Computed values

HSE06 + SOC predicts that Hg0.3125Zn0.6875S/Si0.03125Ge0.96875 on Al0.9375Ga0.0625As(110) (remark: this method failed a lab check: barrier for electrons) has a CBM of Si0.03125Ge0.96875 relative to Hg0.3125Zn0.6875S of 0.404 eV.